| crystal | symmetry | method | result |
|---|---|---|---|
| ZrRhCuSi2 | I-4m2 | r²SCAN | unit cell volume (10 atoms) 147.2 Å³ |
| SrZnOTe | Cmc21 | r²SCAN | unit cell volume 379.7 Å³; number of formula units Z 4 |